Simulation summary

When InTi2I6 (C2) is calculated with r²SCAN+U+rVV10, the electron density-of-states effective mass is 5.7 m0, the electron effective density of states (Nc) at 300 K is 3.4e+20 cm⁻³, the splitting between the lowest CB and the next like-spin CB is 0.03 eV, the absolute energy difference between the majority- and minority-spin conduction band edges is 0.77 eV, the valence-band hole effective mass is 7.5 m0 and the hole DOS effective mass is 8.0 m0.